{"formula": "La6BiAs2P3", "sg": "C2/m", "xc": "r²SCAN+rVV10", "second-order elastic constant C11 [GPa]": 155, "second-order elastic constant C12 [GPa]": 27.1, "second-order elastic constant C13 [GPa]": 29.8, "second-order elastic constant C22 [GPa]": 123, "second-order elastic constant C23 [GPa]": 60.8, "second-order elastic constant C33 [GPa]": 121}
{"formula": "triclinic LaFeO2(O2)", "sg": "#2", "xc": "r²SCAN+U", "second-order elastic constant C24 [GPa]": -6.1, "second-order elastic constant C25 [GPa]": 7.5, "second-order elastic constant C26 [GPa]": 2.5, "second-order elastic constant C34 [GPa]": -28.3, "second-order elastic constant C35 [GPa]": 19.7, "second-order elastic constant C36 [GPa]": 3.0}